- TiNb3B4 [Pmm2]: r2SCAN shear modulus 206 GPa, Young's modulus 488 GPa, Poisson ratio 0.19, density 6.85 g/cm³, hydrostatic bulk modulus 259 GPa, universal anisotropy index 0.08
- NbCoAl [No. 62]: r2SCAN shear modulus 70 GPa, Young's modulus 178 GPa
- Hf3IrAu2Al3 [P-62m]: r2SCAN shear modulus 78.4 GPa, Young's modulus 203 GPa, Poisson ratio 0.29, density 12.5 g/cm³, hydrostatic bulk modulus 162 GPa, universal anisotropy index 0.33
- Mn<sub>4</sub>GeC<sub>2</sub>As [No. 187]: r2SCAN shear modulus 76.1 GPa, Young's modulus 196 GPa, Poisson ratio 0.29, density 7.10 g/cm³, hydrostatic bulk modulus 153 GPa, universal anisotropy index 0.10